| compound | space group | system | theory | remark | result |
|---|---|---|---|---|---|
| orthorhombic distrontium silicide | - | point defect Na_Sr, 4c site (0.15, 0.25, 0.58), most favorable growth conditions for this defect | r2SCAN with HSE06 band edges | - | defect formation energy of the 0 charge state for E_F at the valence band edge 0.98 eV; defect formation energy of the -1 charge state for E_F at the valence band edge 1.00 eV |
| NaBa3TaO6 | R-3c | point defect H_i, optimal growth conditions for forming the defect | r2SCAN with HSE06 band edges | - | defect formation energy of the +1 charge state for E_F at the valence band edge -1.67 eV; defect formation energy of the -1 charge state for E_F at the valence band edge 4.86 eV |
| CsNb4Br11 | Pmma | point defect Te_Br, Wyckoff position 4j (0.09, 0.5, 0.22), chemical potential limit giving the lowest defect formation energy | r2SCAN+rVV10 with HSE06 band edges | - | defect formation energy of the +1 charge state for E_F at the valence band edge 0.06 eV; defect formation energy of the 0 charge state for E_F at the valence band edge 0.13 eV; defect formation energy of the -1 charge state for E_F at the valence band edge 1.05 eV |
| olivine-type Mg2GeSe4 | - | point defect N_Se, 4c site (0.07, 0.25, 0.75), most favorable growth conditions for this defect | r2SCAN with HSE06 band edges | further charges may be stable | defect formation energy of the 0 charge state for E_F at the valence band edge 2.94 eV; defect formation energy of the -1 charge state for E_F at the valence band edge 3.55 eV |
| BeSeO3·H2O | P212121 | point defect Ga_Be, optimal growth conditions for forming the defect | r2SCAN with HSE06 band edges | further charges may be stable | defect formation energy of the +1 charge state for E_F at the valence band edge -1.55 eV; defect formation energy of the 0 charge state for E_F at the valence band edge 2.82 eV; defect formation energy of the -1 charge state for E_F at the valence band edge 6.42 eV |
| β-silicon nitride | - | point defect P_i, optimal growth conditions for forming the defect | r2SCAN with HSE06 band edges | - | defect formation energy of the +1 charge state for E_F at the valence band edge 3.80 eV; defect formation energy of the 0 charge state for E_F at the valence band edge 5.98 eV; defect formation energy of the -1 charge state for E_F at the valence band edge 9.19 eV; defect formation energy of the -2 charge state for E_F at the valence band edge 13.55 eV; defect formation energy of the -3 charge state for E_F at the valence band edge 17.91 eV |
| CaInF5 | C2/c | point defect Zr_In, optimal growth conditions for forming the defect | r2SCAN with HSE06 band edges | further charges may be stable | defect formation energy of the +1 charge state for E_F at the valence band edge -4.68 eV |
| TlVO(SO4)2 | P212121 | point defect Cl_O, 4a site at x = 0.21, y = 0.23, z = 0.62, growth conditions giving the lowest defect formation energy | r2SCAN with HSE06 band edges | further charges may be stable | defect formation energy of the 0 charge state for E_F at the valence band edge 1.54 eV; defect formation energy of the -1 charge state for E_F at the valence band edge 4.87 eV |